Computed values

- tetragonal Al₂BeN₄Si (#121): derived from diffusion Monte Carlo on cohesion (with LDA's fixed nodes) and from the RPA on formation and cohesion (on r²SCAN's orbitals) cohesive-energy deficit in the random-phase approximation (RPA) 0.23 eV/atom